Calculated properties

barium cadmium oxide Ba$_{3}$CdO [No. 140] by r2SCAN+rVV10 => density 5.48 g/cm³, energy above competing phases 1 meV/atom, cohesive energy 3.45 eV/atom, states at Fermi level 0.61 per eV per atom